DFT results

We ran r²SCAN on kesterite Ag$_2$SnTe$_4$Zn and found that its volume is 32.2 Å³ per atom.
When Ni3Si (I4/mmm) is calculated with r²SCAN, the volume is 10.4 Å³ per atom.
When Ga$_6$RuSr (P4/mmm) is calculated with r²SCAN, the volume is 19.2 Å³ per atom.
When Ga$_2$N$_6$ScZr$_3$ (C2/m) is calculated with HSE06, the volume is 11.3 Å³ per atom.
We ran HSE06 on scandium carbodiimide (R-3c) and found that its volume is 13.6 Å³ per atom.
We ran GFN1-xTB (tight binding) on Si$_3$Sn (Imm2) (uniaxial [001] strain of -0.8%) and found that its volume is 24.0 Å³ per atom.
When Ca$_2$FeO$_6$Os (P2$_1$) is calculated with r2SCAN+U, the volume is 11.4 Å³ per atom.
When F$_2$I$_2$K$_2$Pb (I4/mmm) is calculated with r2SCAN+rVV10, the volume is 29.9 Å³ per atom.